First-principles data

crystal & space group & functional & mean distance from Co to its 4 nearest neighbours [Å] \\
\hline
orthorhombic ScCoIr$_2$B$_2$ & Cccm & r2SCAN meta-GGA & 2.111 \\